First-principles data

SnHf2SiO8 [P2/m] by DFT (PBEsol) -> conventional cell volume 135.1 Å³, number of atoms in the cell 12, volume per atom 11.26 Å³
Ge2BiSbTe5 [Cm, No. 8] by PET-OMat-S (machine-learned potential) -> unit cell volume (Z = 2) 598.7 Å³, volume per atom 33.26 Å³
PdAl2 [Fm-3m, No. 225] by EAM (force field) -> unit cell volume (Z = 4) 221.5 Å³
NiTa3S6 [Cm, No. 8] by DFT (r2SCAN) -> volume of the conventional unit cell 1045 Å³, number of formula units Z 6
Mg2YPd4Al [R-3m, No. 166] by DFT (PBEsol) -> cell volume (hexagonal axes) 397.8 Å³, number of formula units Z 3
yttrium vanadate (YVO4) [I41/amd, No. 141] by DFT (PBEsol) -> unit cell volume 315.6 Å³, number of formula units Z 4
Pb7Si2C3 [P3m1, No. 156] by DFT (r2SCAN) -> volume of the unit cell (Z = 1) 283.1 Å³
ZnAl2GeN4 [Pm, No. 6] by DFT (PBEsol) -> cell volume V (8 atoms) 87.46 Å³
CaFe2O5 [C2/c, No. 15] by DFT (r2SCAN) -> conventional cell volume (Z = 4) 366.7 Å³
HfZrNb2N4 [Pmm2, No. 25] by DFT (PBEsol) -> volume of the unit cell 87.81 Å³, number of atoms in the cell 8
TiMoS2Te2 [P-6m2] by rev-vdW-DF2 -> unit cell volume (6 atoms) 129.9 Å³
CdSr2O3 [C2/m] by MACE-MPA-0 (machine-learned potential) -> volume of the conventional unit cell 387.4 Å³, number of atoms in the cell 24
SnGeO4 [P-421m, No. 113] by MACE-MPA-0 (machine-learned potential) -> cell volume 133.3 Å³, number of formula units Z 2
argon (Ar) [R-3m, No. 166] by rVV10 (remark: doubtful: two programs disagree under rVV10) -> cell volume (hexagonal axes, 9 atoms) 311.6 Å³
Heusler TiCu2Al by DFT (r2SCAN) -> unit cell volume 214.3 Å³, number of formula units Z 4
TiNbSi2 [Pmmm] by SCAN -> volume of the unit cell 60.50 Å³, number of formula units Z 1
TiSTe [P3m1, No. 156] by DFT (LDA) -> volume of the conventional unit cell (Z = 2) 132.2 Å³
In17Mo3SbO36 [P1, No. 1] by hybrid DFT (HSE06) -> cell volume V 706.8 Å³, number of atoms in the cell 57, volume per atom 12.40 Å³
Li3MgAl2 [P21/m, No. 11] by r2SCAN+rVV10 -> volume of the conventional unit cell 208.8 Å³, number of formula units Z 2
Pd2SbTe [P-6m2, No. 187] by r2SCAN+rVV10 -> volume of the unit cell 84.12 Å³, number of atoms in the cell 4, volume per atom 21.03 Å³
AuYS2 [P3m1, No. 156] by DFT (r2SCAN) -> unit-cell volume (4 atoms) 97.61 Å³
Pr2(CN2)3 [C2/m, No. 12] by r2SCAN+rVV10 -> unit cell volume 315.5 Å³, number of atoms in the cell 22
Ge2Ta4N3 [P-6m2, No. 187] by DFT (r2SCAN) -> volume of the conventional unit cell 115.3 Å³, number of atoms in the cell 9
diphosphorus pentaselenide (P2Se5) [P21/c, No. 14] by r2SCAN-L -> cell volume (28 atoms) 805.3 Å³